First-principles data

Task: estimate the HSE06 result for monoclinic MgPb4S4Se (C2/m).
Answer: unit cell volume (20 atoms) 511.2 Å³ and volume per atom 25.56 Å³

Task: estimate the r2SCAN result for orthorhombic Ta2Nb3VGe4 (Amm2).
Answer: unit cell volume 323.8 Å³ and number of formula units Z 2

Task: estimate the r2SCAN+U result for monoclinic Fe2O(PO4) (C2/c).
Answer: cell volume V 359.7 Å³ and number of atoms in the cell 32

Q: What does r2SCAN+D3(BJ) give for orthorhombic LuVBiO (Pmma)?
A: The unit cell volume (Z = 2) is 165.2 Å³.

Task: estimate the LDA result for rhombohedral LaBr2I (R-3m).
Answer: volume of the conventional unit cell (hexagonal axes) 756.7 Å³, number of atoms in the cell 24 and volume per atom 31.53 Å³

Q: What does PBE+U give for monoclinic V2Se2O11 (C2/c)?
A: The unit cell volume is 858.6 Å³ and the number of formula units Z is 4.

Task: estimate the r2SCAN result for defect chalcopyrite ZnIn2Te4.
Answer: conventional cell volume (Z = 2) 480.8 Å³

Task: estimate the rVV10 result for RbTbSe2 (R-3m).
Answer: cell volume (hexagonal axes, Z = 3) 375.6 Å³

Q: What does r2SCAN give for hexagonal Hf3N (P6322)?
A: The unit-cell volume is 139.0 Å³, the number of atoms in the cell is 8 and the volume per atom is 17.37 Å³.

Q: What does PET-OMAD-S (machine-learned potential) give for trigonal HfTi2TaN4 (P3m1)?
A: The cell volume V is 161.5 Å³ and the number of formula units Z is 2.

Q: What does GFN1-xTB (tight binding) give for GaAl3BAs5 (R3m)?
A: The volume of the unit cell (hexagonal axes) is 612.2 Å³ and the number of atoms in the cell is 30.

Task: estimate the HSE06 result for NaBiF4 (P4/mmm).
Answer: volume of the conventional unit cell 86.52 Å³ and number of atoms in the cell 6

Task: estimate the RPBE result for cubic KNbO3.
Answer: cell volume V 66.85 Å³, number of atoms in the cell 5 and volume per atom 13.37 Å³

Q: What does PBEsol give for AgInPI (R3m)?
A: The conventional cell volume (hexagonal axes) is 285.8 Å³, the number of formula units Z is 3 and the volume per atom is 23.82 Å³.

Q: What does PET-OMat-S (machine-learned potential) give for monoclinic ScAlB2N4 (Pm)?
A: The volume of the conventional unit cell is 78.13 Å³, the number of formula units Z is 1 and the volume per atom is 9.766 Å³.

Task: estimate the HSE06 result for tetragonal Na2ZnSnS4 (I-42m).
Answer: unit cell volume 399.8 Å³ and number of formula units Z 2

Task: estimate the CHGNet 0.3.0 (machine-learned potential) result for tetragonal BaC2 (I4/mmm).
Answer: unit cell volume 142.5 Å³, number of formula units Z 2 and volume per atom 23.75 Å³

Q: What does optB86b-vdW give for TcO2 (P42/mnm)?
A: The volume of the unit cell is 63.65 Å³ and the number of formula units Z is 2.

Task: estimate the PET-OMat-S+D3(BJ) (machine-learned potential) result for wurtzite GaAs.
Answer: cell volume (Z = 2) 91.82 Å³

Task: estimate the r2SCAN result for orthorhombic TiTaB2 (Amm2).
Answer: volume of the conventional unit cell (Z = 2) 86.96 Å³

Task: estimate the MACE-MPA-0 (machine-learned potential) result for orthorhombic HfTiN2 (Pmmn).
Answer: unit cell volume 84.80 Å³, number of formula units Z 2 and volume per atom 10.60 Å³

Q: What does PBEsol give for monoclinic Mg3AlScO6 (Cm)?
A: The cell volume V (22 atoms) is 253.6 Å³.

Task: estimate the LDA result for tetragonal AuInS2 (P42/m) (remark: doubtful: it relaxed to a cell whose proportions differ from the given one's by over 8%).
Answer: volume of the unit cell 205.6 Å³ and number of formula units Z 2

Q: What does PET-MAD-S 1.6 (machine-learned potential) give for orthorhombic Ag2CdGeSe2Te2 (Fmm2)?
A: The cell volume V is 937.7 Å³ and the number of atoms in the cell is 32.

Task: estimate the PET-OMat-S (machine-learned potential) result for CeFeCoP2 (I-4m2).
Answer: volume of the conventional unit cell (Z = 2) 149.3 Å³

Task: estimate the r2SCAN result for tetragonal Mg2La3In (P4/mmm).
Answer: unit cell volume (6 atoms) 188.8 Å³

Q: What does r2SCAN+rVV10 give for AsSe2 (P-3m1)?
A: The unit cell volume (3 atoms) is 69.63 Å³ and the volume per atom is 23.21 Å³.

Task: estimate the PBE+U result for triclinic K3Mn2FeO6 (P-1).
Answer: unit cell volume 398.2 Å³, number of atoms in the cell 24 and volume per atom 16.59 Å³

Task: estimate the HSE06 result for CoPd5C2 (C2).
Answer: volume of the unit cell (Z = 2) 198.0 Å³

Task: estimate the r2SCAN result for tetragonal BaMgAgSn2 (I-4m2).
Answer: volume of the conventional unit cell 280.3 Å³, number of formula units Z 2 and volume per atom 28.03 Å³

Task: estimate the r2SCAN result for HgZn2Ge3I12 (Pm).
Answer: cell volume 713.2 Å³, number of atoms in the cell 18 and volume per atom 39.62 Å³

Task: estimate the r2SCAN+rVV10 result for hexagonal Ni2PTe2 (P63/mmc).
Answer: conventional cell volume (Z = 2) 195.8 Å³ and volume per atom 19.58 Å³